Computed values

Formula; Symmetry; Case; Theory; Remark; top zone-centre optical mode [1/cm]
BeZnGe2N4; I-4; at 3 GPa; PBEsol; without LO-TO splitting; 759
Ac2SeSBr2; P-4m2; biaxial ε_∥ = +1.5%, (001) plane; r2SCAN+D3(BJ); without LO-TO splitting; 214
Ru3CuAl2; P3m1; -; PBEsol; without LO-TO splitting; 360
SrIrRh; Imma; -; HSE06; without LO-TO splitting; 202
Mn6SiGe2; P-62m; -; r2SCAN; without LO-TO splitting; 468
Rh3Pd3Zn3InGa2; Cmm2; at 2 GPa; MACE-MPA-0 (machine-learned potential); without LO-TO splitting; 221
Rb3NbSeTe3; R3m; -; r2SCAN; without LO-TO splitting; 316
Ba2CaIn2O6; I4/mmm; -; r2SCAN; without LO-TO splitting; 603
Mg2In2S5; P-3m1; -; r2SCAN+rVV10; without LO-TO splitting; 416
Cd3S2Se; Pmn21; -; PBEsol; without LO-TO splitting; 289
antiperovskite Ti3AlC; -; biaxial ε_∥ = -1.2%, (001) plane; WC; without LO-TO splitting; 742
SrMg2Al2; I4/mmm; lattice fixed to that of SrMg2In2; PET-MAD-S 1.6 (machine-learned potential); "doubtful: it relaxed to a cell whose proportions differ from the given one's by over 8%; without LO-TO splitting"; 247
Ta2SiP; P4mm; -; PBEsol; without LO-TO splitting; 340
YScAlN3; P3m1; -1.6% uniaxial strain along [1-100]; r2SCAN; without LO-TO splitting; 688
ZrTi2Ru; P4mm; -; HSE06; without LO-TO splitting; 287
K2TlAsF6; R3; -; SevenNet-l3i5 (machine-learned potential); without LO-TO splitting; 445
Sr2MgCrO6; I4/m; -; PET-MAD-S 1.6 (machine-learned potential); "doubtful; without LO-TO splitting"; 785
ZrMoC2; R3m; -; CHGNet 0.3.0 (machine-learned potential); without LO-TO splitting; 619
PbBi2HfO6; R3; -; PBEsol; "doubtful: two programs disagree under PBEsol; without LO-TO splitting"; 599
Pb3Ge5; Pmm2; -; LDA; without LO-TO splitting; 249
Ti5MoCo4; P4/mmm; biaxial ε_∥ = +0.75%, (110) plane; r2SCAN; without LO-TO splitting; 332
Nb3Co2Al3; P-62m; -; PBEsol; without LO-TO splitting; 333
MnP-type platinum monogermanide; Pnma; biaxial ε_∥ = +3%, (001) plane; HSE06; without LO-TO splitting; 248
beta-zirconium monosilicide; -; -; r2SCAN; without LO-TO splitting; 399
Cs6InAs3; P21/m; -; r2SCAN+rVV10; without LO-TO splitting; 212
cubic rhenium trioxide; Pm-3m; at 3 GPa; LDA; without LO-TO splitting; 765
Ag2Cu2TiTe4; I-42m; -0.75% biaxial strain in the (001) plane; PBEsol; without LO-TO splitting; 275
VFeBi; P63/mmc; -; HSE12; "doubtful: the cell isn't fully relaxed; without LO-TO splitting"; 227
KMo2O2Cl7; C2/c; -; r2SCAN+U+rVV10; without LO-TO splitting; 1036
TaNi; P4/nmm; +0.75% biaxial strain in the (001) plane; r2SCAN; without LO-TO splitting; 224
Pt3Au2; P-3m1; -; PBEsol; without LO-TO splitting; 167
CsCuSe; Cmcm; -; MACE-MPA-0 (machine-learned potential); without LO-TO splitting; 301